ScAu8Al2 (space group C2/m); DFT (r2SCAN); volume of the conventional unit cell: 376.2 Å³; number of formula units Z: 2; volume per atom: 17.10 Å³
Mn<sub>8</sub>Co (space group I4/mmm); DFT-PBEsol (remark: not the ground state; doubtful); volume of the conventional unit cell: 185.2 Å³; number of atoms in the cell: 18
MgZnSnHgTe<sub>4</sub> (space group C2); DFT-PBEsol; volume of the conventional unit cell (Z = 2): 558.0 Å³; volume per atom: 34.88 Å³
MgTiZn4 (space group Pmmm); DFT (r2SCAN); volume of the conventional unit cell: 93.42 Å³; number of formula units Z: 1; volume per atom: 15.57 Å³
LaYFe<sub>2</sub>O<sub>6</sub> (space group Pmc2<sub>1</sub>); PBE+U; volume of the conventional unit cell (Z = 2): 240.8 Å³
Pb<sub>2</sub>SeTe (space group R-3m); PET-OMAD-S (machine-learned potential); volume of the conventional unit cell (hexagonal axes): 370.3 Å³; number of formula units Z: 3
Ti<sub>2</sub>TaN<sub>3</sub> (space group Immm); hybrid DFT (HSE06); volume of the conventional unit cell (12 atoms): 116.9 Å³; volume per atom: 9.743 Å³
hauerite (manganese disulfide) (space group Pa-3); optB86b-vdW; volume of the conventional unit cell (12 atoms): 166.3 Å³; volume per atom: 13.86 Å³